DFT results

compound & symmetry & system & functional & remark & result \\
\hline
Sc$_{2}$TeO$_{6}$ & P4$_{2}$/mnm & Te$_{\mathrm{Sc}}$ center & r²SCAN with HSE06 band edges & further charges may be stable & (+3/+1) level relative to the valence band maximum 1.77 eV; (+3/+1) level's depth below the conduction band minimum 2.58 eV \\
MgBeGe2P4 & C2 & - & DFT (r2SCAN) & - & theoretical bandgap 1.49 eV \\
Na4LiOsO6 & C2/m & - & DFT (r2SCAN) & - & energy above the convex hull 7 meV/atom; cohesive energy 4.25 eV/atom; mass per unit volume 4.72 g/cc; formation energy per atom including spin-orbit coupling -1.662 eV/atom \\
Mg$_{2}$Pd$_{6}$B & Fm$\bar{3}$m & - & DFT (r2SCAN) & metallic, and in good metals electrons carry most of the heat & bulk modulus divided by modulus of rigidity 2.72; longitudinal elastic wave velocity (v$_{l}$) 5.05 km s⁻¹; transverse acoustic velocity 2.51 km s⁻¹; average acoustic velocity 2.82 km s⁻¹; T$_{D}$ 344 K; minimum lattice thermal conductivity κ$_{min}$ 0.94 W/mK \\
ZrTa$_{2}$TiSi$_{2}$ & Cm & - & DFT-LDA & - & near-Fermi-level density of states (DOS, window half-width ≈ 0.2 eV) 0.609 states/eV per atom \\
Zr$_{3}$TaCr$_{8}$ & R3m & - & DFT (r2SCAN) & - & net magnetic moment μ 0.00 μB per atom \\
Na5Gd4Si4O16F & I-4 & - & r²SCAN shifted to the HSE06 gap & - & refractive index for 589 nm light polarised normal to the c axis 1.73; refractive index for 589 nm light polarised parallel to the c-axis 1.72 \\
TiS$_{3}$ & P2$_{1}$/m & neutral V$_{\mathrm{S}}$ center, Wyckoff 2e, x = 0.03, y = 0.25, z = 0.82, sulfur-rich growth conditions & r²SCAN+rVV10 & - & unrelaxed formation energy E$_{f}$ 1.18 eV; net moment change 0.0 μB \\
Fe$_{2}$O(PO$_{4}$) & C2/c & for T = 600 K & r²SCAN+U & - & size of cubic forces relative to harmonic forces in per cent for classical thermal motion 21; percentage of the inverse lifetime of heat-carrying phonons due to four-phonon collisions 25; percentage of κ$_{lat}$ carried by phonon coherences 36 \\
ZnGaAlO$_{4}$ & Imma & Ga$_{\mathrm{Zn}}$ center & r²SCAN with HSE06 band edges & - & (+1/0) level relative to the valence band maximum 5.05 eV; (+1/0) level's depth below the conduction band minimum 0.05 eV \\
IrSi$_{3}$As$_{2}$ & P1 & for T = 600 K & DFT (r2SCAN) & - & median free path of the heat carriers 68 nm; κ-weighted median phonon speed 3.0 km s⁻¹; median phonon scattering time for heat-carrying modes 20 ps \\
Tl$_{3}$VO$_{4}$ & Imm2 & - & DFT (r2SCAN) & - & shortest V–O bond length 1.71 Å; shortest Tl–O bond length 2.50 Å \\
ScTaO$_{3}$S & Pmmm & - & r²SCAN+rVV10 & - & mass per unit volume 6.09 g/cc; energy relative to competing phases 191 meV/atom; cohesive energy 6.87 eV/atom; N(E$_{F}$) 0.00 per eV per atom \\
La4ZrN4 & R-3m & - & DFT (r2SCAN) & - & Drude plasma frequency for E ∥ a 3.66 eV; plasma energy along the b direction 3.66 eV; c-axis plasma frequency 3.04 eV \\
TlNdS$_{2}$ & R$\bar{3}$m & - & r²SCAN+rVV10 & - & elastic constant C$_{11}$ 89.5 GPa; elastic constant C$_{12}$ 26.9 GPa; elastic constant C$_{13}$ 32.7 GPa; elastic constant C$_{33}$ 76.8 GPa; elastic constant C$_{44}$ 28.9 GPa; elastic constant C$_{14}$ 11.3 GPa \\
AgMnO$_{4}$ & P2$_{1}$/c & V$_{\mathrm{Mn}}$ center & r²SCAN with HSE06 band edges & - & unpaired-spin count for q = 0 1 \\